First-principles data

formula, symmetry, theory, result
LaSnGe, "Cmcm, no. 63", r2SCAN meta-GGA, 5d orbital population per La atom (occupied states) 2.1; La 5d-band center vs. E_F (occupied states) -1.93 eV; 4f orbital population per La atom (occupied states) 0.1; La 4f-band center vs. E_F (occupied states) -1.35 eV; 5s orbital population per Sn atom (occupied states) 1.4; Sn 5s-band center vs. E_F (occupied states) -6.85 eV
ScNi₂Sn, "P6₃/mmc, no. 194", r2SCAN meta-GGA, 5p orbital population per Sn atom (occupied states) 3.2; Sn 5p-band center vs. E_F (occupied states) -3.36 eV